HSE06 gives CrMoN$_{4}$W$_{2}$ (P-62m, hexagonal) (remark: doubtful; another spin order may be lower) a magnetic moment of 2.08 μB/formula unit.

HSE06 gives CdMnO$_{2}$Se$_{2}$Sr$_{2}$ (Cm, monoclinic) a magnetic moment of 0.00 μB/formula unit.

r2SCAN gives AgS2 (Pnnm) a magnetic moment of 0.00 μB/formula unit.

r2SCAN+rVV10 gives CrS$_{2}$Tl (R-3m, rhombohedral) (remark: the magnetic order is undecided) a magnetic moment of 3.0 μB/formula unit.

r2SCAN predicts that AuYZn (Imm2, orthorhombic) has a magnetic moment of 0.00 μB/formula unit.

B3LYP predicts that WAl4 (Cm) has a magnetic moment of 0.16 μB/formula unit.

r2SCAN+D4 predicts that Ga$_{4}$Sb$_{3}$Se$_{4}$ (P312, trigonal) has a magnetic moment of 0.00 μB/formula unit.

r2SCAN gives Cd$_{3}$Mg$_{2}$S$_{4}$Te (I-4m2, tetragonal) a magnetic moment of 0.00 μB/formula unit.

PBEsol predicts that AsDy$_{2}$O$_{2}$ (I4/mmm, tetragonal) (remark: another spin order may be lower) has a magnetic moment of 10.07 μB/formula unit.

r2SCAN+rVV10 gives In$_{2}$Te$_{5}$V$_{2}$ (P-3m1, trigonal) (remark: the magnetic order is undecided) a magnetic moment of 0.00 μB/formula unit.

r2SCAN+rVV10 gives K$_{2}$P$_{4}$SnZn$_{3}$ (C222, orthorhombic) a magnetic moment of 0.00 μB/formula unit.

LDA (VWN) gives KMnF$_{3}$ (potassium manganese trifluoride) (P4/mmm, tetragonal) a magnetic moment of 0.00 μB/formula unit.

PBEsol predicts that Be$_{12}$Mn (I4/mmm, tetragonal) has a magnetic moment of 1.34 μB/formula unit.

HSE06+D3 predicts that HgTe$_{3}$Zn$_{2}$ (Cc, monoclinic) has a magnetic moment of 0.00 μB/formula unit.

r2SCAN predicts that Pt$_{5}$Rh (Cmmm, orthorhombic) has a magnetic moment of 3.27 μB/formula unit.

r2SCAN+rVV10 gives N$_{2}$SrZr (R-3m, rhombohedral) a magnetic moment of 0.00 μB/formula unit.